DFT results

Mg2In3 [P4/m] was studied in DFT (r2SCAN), where its net magnetic moment equals 0.00 μB per formula unit.
Fe2AlB2 [Cmmm] was studied in DFT-PBEsol (remark: doubtful: it relaxed to a cell whose proportions differ from the given one's by over 8%), where its magnetic moment equals 2.34 μB/formula unit.
tetragonal double perovskite Ba2HoTaO6 was studied in DFT (r2SCAN) (remark: other calculations of this phase find no net moment), where its magnetic moment equals 4.0 μB/formula unit.
Li6Mn4O7 [R3] was studied in DFT (r2SCAN), where its total magnetic moment equals 0.00 μB/formula unit.